{"compound": "Rb2Na2SiO4", "space_group": "Pbca", "method": "r²SCAN", "calculated band gap [eV]": 3.80}
{"compound": "LaGaGe", "space_group": "Cc, No. 9", "method": "r²SCAN", "electric field gradient V_zz at La [×10²¹ V/m²]": -2.18, "La-site field-gradient asymmetry parameter": 0.99, "unsigned quadrupole coupling constant (QCC) of La [MHz]": 10.9, "highest ν_NQR(La) [MHz]": 2.08, "electric field gradient V_zz at Ga [×10²¹ V/m²]": -4.21, "Ga-site field-gradient asymmetry parameter": 0.50}
{"compound": "Cs4PuO5", "space_group": "I4, No. 79", "method": "r2SCAN+U", "atomic volume [A^3/atom]": 24.3}
{"compound": "K2AuBi", "space_group": "Cmcm, No. 63", "method": "r2SCAN with spin–orbit coupling", "remark": "The undoped crystal's own electrons and holes change the coefficient by 10 μV/K or more up to 10¹⁸ per cm³ at 900 K, and the second set's often at heavier doping and lower temperature too. Those values hang on the gap, and on giving electrons and holes the same relaxation time. r2SCAN usually makes a gap too narrow. HSE06 gives these bands a gap of 1.28 eV", "intrinsic Seebeck coefficient along the a axis at 600 K [μV/K]": -668, "intrinsic Seebeck coefficient along the a axis at 900 K [μV/K]": -423, "intrinsic b-axis thermopower at 600 K [μV/K]": 189, "intrinsic b-axis thermopower at 900 K [μV/K]": 73, "undoped c-axis Seebeck coefficient at 600 K [μV/K]": -576, "undoped c-axis Seebeck coefficient at 900 K [μV/K]": -439}
{"compound": "Ca8Mg8ZrO4(AsO4)7F8", "space_group": "C2, No. 5", "system": "(201) facet", "method": "r²SCAN", "remark": "perhaps lowered by a distortion", "surface energy γ [J m⁻²]": 0.69}
{"compound": "Ta2FeIr3", "space_group": "Cmmm, No. 65", "method": "r²SCAN", "density of states within about 0.2 eV of the Fermi energy [states/eV per atom]": 0.408, "Hill shear modulus [GPa]": 143.6, "Young's modulus E in the Hill approximation [GPa]": 373.4, "Voigt-Reuss-Hill Poisson ratio ν_VRH": 0.300, "speed of sound (longitudinal, polycrystalline) [km/s]": 5.167, "polycrystalline shear wave velocity [km/s]": 2.761}
{"compound": "melt-quenched amorphous Si–Mg–P–O (20 at.% Si, 7.3 at.% Mg, 7.3 at.% P and 65.5 at.% O)", "method": "r2SCAN+rVV10", "remark": "a learned potential made the glass", "c_v (harmonic, 500 K) [J/(g K)]": 0.982, "c_v (harmonic, 600 K) [J/(g K)]": 1.04}
{"compound": "Mg5Ga12Al2", "space_group": "C2/m, No. 12", "method": "r²SCAN", "density of states at the Fermi level [per eV per atom]": 0.29}
{"compound": "BaAl(BO3)F2", "space_group": "P-62c, No. 190", "system": "Be_B defect, in the growth regime where the defect forms most readily", "method": "r2SCAN with HSE06 band edges", "remark": "further charges may be stable", "E_form at the VBM (q = 0) [eV]": 3.06, "E_form at the VBM (q = -1) [eV]": 4.68}
{"compound": "Rh2Pt7", "space_group": "P-31m, No. 162", "system": "(10-10) facet, 8.2 Å slab", "method": "GGA-PBEsol", "work function [eV]": 5.24}
{"compound": "C6H19N4O7P", "space_group": "P21, No. 4", "method": "r2SCAN+rVV10", "conduction-band effective mass [m_e]": 12.00}
{"compound": "Li4Mn3VS8", "space_group": "R-3m, No. 166", "method": "HSE", "calculated E_g (one spin channel) [eV]": 2.61}